{"formula": "triclinic KO8P2Ru", "sg": "#2", "xc": "r2SCAN", "average net Bader charge per K atom [e]": 0.91, "average net Bader charge per Ru atom [e]": 2.28, "average net Bader charge per P atom [e]": 3.86, "average net Bader charge per O atom [e]": -1.36}
{"formula": "Cs3CeU2Te6", "sg": "C2/m", "xc": "HSE06", "calculated minimum direct energy gap [eV]": 1.16}
{"formula": "tetragonal YMg3Pd4 intermetallic", "sg": "#123", "xc": "r2SCAN", "closest Mg–Pd contact distance [Å]": 2.77, "closest Y–Pd contact distance [Å]": 2.88}
{"formula": "MgZnSi2Sb4", "sg": "I-4", "xc": "HSE06", "remark": "doubtful: it includes the strain energy of another functional's geometry", "heat of formation [eV atom⁻¹]": -0.07}
{"formula": "tetragonal strontium magnesium platinum phosphide Sr2MgPt7P3", "sg": "#119", "xc": "r2SCAN", "spectral reflectance R(λ) at 450 nm [%]": 46, "spectral reflectance R(λ) at 550 nm [%]": 54, "spectral reflectance R(λ) at 633 nm [%]": 57, "spectral reflectance R(λ) at 650 nm [%]": 59}
{"formula": "InAs0.9375P0.0625/InAs0.1875P0.8125 on GaSb(110)", "xc": "HSE06 + SOC", "conduction-band offset (InAs0.1875P0.8125 minus InAs0.9375P0.0625) [eV]": 0.182, "valence-band offset (InAs0.9375P0.0625 minus InAs0.1875P0.8125) [eV]": 0.201, "calculated bandgap of InAs0.9375P0.0625 [eV]": 0.290, "calculated bandgap of InAs0.1875P0.8125 [eV]": 0.673}
{"formula": "tetragonal vanadium molybdenum oxide VMo2O6", "sg": "#136", "xc": "r²SCAN+U", "⟨V_Bader⟩(V) [Å³]": 7.2, "⟨V_Bader⟩(Mo) [Å³]": 10.4, "⟨V_Bader⟩(O) [Å³]": 11.8}
{"formula": "monoclinic P2Se6TlY", "sg": "#4", "xc": "derived from AMSET without the carriers' screening of phonons (r²SCAN's bands fitted to HSE06's, with spin-orbit coupling), and from the phonons' Boltzmann equation (r²SCAN+rVV10)", "p-type zT_max at 600 K with κ_lat extrapolated from 300 K": 0.401}
{"formula": "orthorhombic lead lanthanum vanadium oxide PbLa3VO8", "sg": "#63", "case": "at 600 K", "xc": "r2SCAN", "median group velocity vg of the heat carriers in the direction of maximum thermal conductivity [km/s]": 1.8, "median relaxation time of heat-carrying phonons along the highest-κ direction [ps]": 3.1}
{"formula": "tetragonal silver cadmium indium sulfide AgCd2InS4", "sg": "#121", "case": "-1.5% biaxial strain in the (001) plane", "xc": "PBEsol", "remark": "doubtful", "ε(0)": 10.7}
{"formula": "tetragonal mercury beryllium sulfide HgBeS2", "sg": "#122", "case": "S-on-Hg antisite defect (S(Hg))", "xc": "r²SCAN with HSE06 band edges", "charge-state transition level (2+/1+) referenced to the VBM [eV]": 0.17, "charge-state transition level (2+/1+) under the CBM [eV]": 2.33, "charge-state transition level (1+/0) referenced to the VBM [eV]": 0.65, "donor ionization energy (1+/0) [eV]": 1.84, "acceptor ionization energy (0/1-) [eV]": 1.73, "charge-state transition level (0/1-) under the CBM [eV]": 0.77}
{"formula": "trigonal AlO3Si", "sg": "#162", "case": "H in an interstitial position (H(i))", "xc": "DD-RSH-CAM", "remark": "further charges may be stable", "charge-state transition level (1+/1-) referenced to the VBM [eV]": 5.01, "charge-state transition level (1+/1-) under the CBM [eV]": 3.76}
{"formula": "tetragonal sodium sulfide NaS2", "sg": "#122", "case": "F substitutional on S (F(S)), site 16e at 0.03 0.25 0.3", "xc": "r²SCAN with HSE06 band edges", "remark": "further charges may be stable", "ZPL position for electron capture by a center of charge 0 [eV]": 1.44, "relaxation energy E_rel (electron capture, initial charge 0) [eV]": 0.47, "mean phonon energy Eph for capture of an electron by the 0 charge state [meV]": 42, "lower bound on the HR factor for electron capture at charge 0": 11.3, "classical ΔEb for nonradiative electron capture at charge 0 [eV]": 0.50, "emission maximum assuming radiative electron capture by a center of charge 0 [eV]": 0.97}
{"formula": "ZnCr2GeO6", "sg": "R3", "xc": "HSE06", "calculated band gap [eV]": 4.31}
{"formula": "monoclinic BGeNdO5", "sg": "#14", "xc": "r2SCAN", "Nd 5d orbital occupancy per atom": 1.1, "occupied Nd 5d band center relative to the valence band maximum [eV]": -2.75, "Ge 4s orbital occupancy per atom": 0.6, "occupied Ge 4s band center relative to the valence band maximum [eV]": -7.63, "Ge 4p orbital occupancy per atom": 1.0, "occupied Ge 4p band center relative to the valence band maximum [eV]": -4.40}
{"formula": "TlBe2PuF8", "sg": "P-1", "xc": "r²SCAN+U", "Pu local moment [μ_B]": 4.41}